RuO$_2$ (110) on a MoP (10$\bar{1}$0) substrate, fit 2 by r2SCAN+rVV10 -> W$_{sep}$ 2.74 J/m², shortest film–substrate distance 1.59 angstrom, work function of RuO$_2$ minus that of MoP 0.141 eV
GaSb (110) on a RbLaSe$_2$ (10$\bar{1}$4) substrate by r2SCAN+rVV10 -> W$_{sep}$ 0.416 J/m², shortest film–substrate distance 2.52 angstrom, interface dipole potential step ΔV 1.00 eV